- RhPt2Cu (space group P4/mmm): r2SCAN volume of the unit cell 56.16 Å³, number of atoms in the cell 4, volume per atom 14.04 Å³
- In3Ga2AlAs6 (space group C222): WC volume of the conventional unit cell (24 atoms) 617.7 Å³
- Ba2NH (space group P-3m1): MS1 unit cell volume 92.57 Å³, number of formula units Z 1
- Ti3GaAl2 (space group C2/m): PBEsol unit-cell volume 186.2 Å³, number of formula units Z 2, volume per atom 15.52 Å³